DFT results

Formula	Symmetry	System	Theory	Remark	Result	lab value
AuCoSe2	R-3m	-	r2SCAN meta-GGA	-	λ_dip (reflectance) 410 nm; reflectivity at the dip 35 %	-
CaCo(CO3)2	R-3	at 600 K	r²SCAN+U	-	phonon thermal conductivity in the a direction inside one 100 nm grain 2.7 W/m-K; b-axis κph within one 100 nm crystallite 2.7 W/m-K; c-axis lattice thermal conductivity of a single 100 nm grain 2.1 W/m-K	-
S5Sb2Te	Cmcm	holes	r²SCAN with spin–orbit coupling	The undoped crystal's own electrons and holes change the coefficient by 10 μV/K or more up to 10¹⁹ per cm³ at 600 K and up to 10²⁰ at 900 K, and the second set's often at heavier doping and lower temperature too. Those values, of which some even have their sign reversed, hang on the gap, and on giving electrons and holes the same relaxation time. r2SCAN usually makes a gap too narrow	S at carrier concentration 1e+18 cm⁻³ and T = 600 K -166 uV/K; S at carrier concentration 1e+19 cm⁻³ and T = 600 K 351 uV/K; S at carrier concentration 1e+20 cm⁻³ and T = 600 K 263 uV/K; S at carrier concentration 1e+21 cm⁻³ and T = 600 K 91 uV/K	-
V5Zn2	I4/mmm	-	r2SCAN meta-GGA	-	total magnetic moment per atom 0.0 Bohr magnetons per atom	-
PtP4F12	I-43m	-	r²SCAN+rVV10	-	electric field gradient (EFG) Vzz at platinum nuclei 0.00 ×10²¹ V/m²; electric field gradient (EFG) Vzz at phosphorus nuclei -12.0 ×10²¹ V/m²; (Vxx − Vyy)/Vzz at the P site 0.00; electric field gradient (EFG) Vzz at fluorine nuclei 16.6 ×10²¹ V/m²; (Vxx − Vyy)/Vzz at the F site 0.07	-
AgO8Te2Y	I-4	-	r2SCAN meta-GGA	-	in-plane (ab) hole effective mass 3.4 m₀; hole effective mass along the c axis 19 m₀	-
Ag4K2S3	C2/m	negative charge carriers (e⁻)	HSE06 with spin–orbit coupling	-	S at carrier concentration 1e+18 cm⁻³ and T = 300 K -360 uV/K; S at carrier concentration 1e+19 cm⁻³ and T = 300 K -176 uV/K; S at carrier concentration 1e+20 cm⁻³ and T = 300 K -55 uV/K	-
CoNi2Rh	Ama2	-	r²SCAN with spin–orbit coupling	-	orbital contribution to the Co magnetic moment with spins oriented along the a axis 0.079 μ_B; local orbital moment on Co for spin quantisation along the c axis 0.074 μ_B	-
AlAu3Ba4	Pmm2	-	r2SCAN meta-GGA	-	heat of formation -0.6 eV per atom	-
O12Te4V	P1	-	r2SCAN meta-GGA	-	E_above_hull 120 meV/atom; E_coh 4.01 eV per atom; density ρ 5.43 g/cc; E_form (SOC) -1.181 eV per atom	-
AlAu3Ca2Zn4	P-4m2	-	r2SCAN meta-GGA	-	perceptual lightness L* 89; redness (a*) -1; colour coordinate b* 6; CIELAB chroma C* 6	-
Cu5NiGa2S8	I-4m2	wavelength: 555, thickness: 200	r2SCAN meta-GGA	-	lowest plasma energy ħω_p over all polarisations 1.72 eV; middle principal plasma frequency normalised by the highest 0.81; spectral width of the transparent region above the lowest plasmon frequency 0.00 eV; reflectance at 555 nm 7 %; Q_LSP (−ε′/ε″) at 555 nm 0.00; L* 37	-
RaCl2·H2O	Pnma	-	r2SCAN meta-GGA	-	shortest O–H distance 0.97 Å; shortest H–Cl distance 2.20 Å; shortest Ra–O distance 2.93 Å	-
BrClCsH	Ima2	-	r²SCAN+rVV10	-	elastic stiffness C44 8.9 GPa; elastic stiffness C55 3.6 GPa; elastic stiffness C66 4.6 GPa	-
KLaNaO5Ta	P4/nmm	-	r2SCAN meta-GGA	-	clamped-ion permittivity ε∞ computed with the r2SCAN functional 3.31	-
Ba3In4Ge2	C2/m	-	r2SCAN meta-GGA	metallic, and in good metals electrons carry most of the heat	K/G 1.42; speed of longitudinal sound waves 3.49 km/s; sound velocity vT (shear mode) 2.10 km/s; mean acoustic wave velocity 2.33 km/s; Debye temperature θD 216 K; κph,min 0.42 W/m-K	-
Co4Fe3	R-3m	-	r2SCAN meta-GGA	-	elastic stiffness C11 381 GPa; elastic stiffness C12 123 GPa; elastic stiffness C13 98.0 GPa; elastic stiffness C33 403 GPa; elastic stiffness C44 104 GPa; elastic stiffness C14 33.8 GPa	-
ScNiCuIn	F-43m	-	r2SCAN meta-GGA	-	elastic stiffness C11 162 GPa; elastic stiffness C12 98.7 GPa; elastic stiffness C44 74.8 GPa	-
Tl3AsS4	Pnma	-	r²SCAN+rVV10	-	conduction-band effective mass 1.50 m₀	-
BaRh2In2	P4/nmm	-	r2SCAN meta-GGA	-	intraband plasma frequency 2.95 eV; rms electron group velocity at EF 4.26 ×10⁵ m/s; resistivity–mean free path product (ρλ) 26.0 ×10⁻¹⁶ Ω m²; smallest intraband plasma frequency 2.11 eV; largest intraband plasma frequency 3.29 eV; ρλ along the most favorable axis 20.7 ×10⁻¹⁶ Ω m²	-
tetragonal yttrium phosphate	-	-	r²SCAN shifted to the HSE06 gap	-	refractive index for 589 nm light polarised normal to the c axis 1.72; refractive index n in the crystallographic c direction at λ = 589 nm 1.79	refractive index = 1.721 (xenotime, at 589 nm, in the basal plane), refractive index = 1.816 (xenotime, at 589 nm, along c)
CsCuPo	P4/nmm	-	r²SCAN+D3(BJ)-ATM	-	V/N 34 A^3/atom	-
Au3SeTaTe3	R3m	-	vdW-DF3-opt1	-	conduction-band effective mass 0.27 m₀	-
Hf4Mo7Ta	R-3m	-	r2SCAN meta-GGA	-	V/N 18 A^3/atom	-
BaMn(AsO4)2	C2/m	-	r²SCAN+U	-	elastic stiffness C44 43.3 GPa; elastic stiffness C55 42.6 GPa; elastic stiffness C66 45.7 GPa; elastic stiffness C15 -17.9 GPa; elastic stiffness C25 -15.8 GPa; elastic stiffness C35 -18.6 GPa	-
B2Cr3V	Fmm2	uniaxial strain ε = +0.8% along [001]	r2SCAN meta-GGA	-	a-axis lattice constant 4.278 Å; cell parameter along the b axis 7.316 Å; c 7.333 Å; density ρ 6.615 g/cc; mean nearest-neighbour distance 2.180 Å; smallest first-neighbour distance of boron 2.139 Å	-
Fe4HfP12	Im-3	-	r2SCAN meta-GGA	-	density of states at the Fermi level 0.051 per eV per atom	-
Al2CdO6Sn	R3	neutral V_Al (site 1 of 2), 40-atom supercell, referenced to the pure elements	r2SCAN meta-GGA	-	formation enthalpy 12.2 eV	-
Cs2F6Pu	P-3m1	-	r2SCAN meta-GGA	-	E_above_hull 0.0 meV/atom; E_coh 4.65 eV per atom; density ρ 5.56 g/cc; E_form (SOC) -3.559 eV per atom	-
Co2LiO4	P2/m	-	HSE06 hybrid DFT	-	magnitude of the largest Co magnetic moment within atomic spheres 1.02 μ_B	-
ZnVSF5	P-1	-	r²SCAN+U shifted to the HSE06 gap	-	refractive index n (λ → ∞) 1.64; electronic contribution to the dielectric constant 2.70; zero-frequency electronic birefringence Δn(0) 0.327; optical anisotropy Δn (589 nm) 1.308; threshold energy for direct absorption of 1 per micrometer 1.76 eV; computed absorption threshold measured from the band-gap energy 0.00 eV	-
Pt8Ti	I4/mmm	-	r2SCAN meta-GGA	-	u_rms,∥c(Ti, 298 K) 0.068 Å; square root of the mean-square displacement (MSD) of Ti along an axis normal to c at 298 K 0.071 Å; u_rms,∥c(Pt, 298 K) 0.064 Å; square root of the mean-square displacement (MSD) of Pt along an axis normal to c at 298 K 0.064 Å	-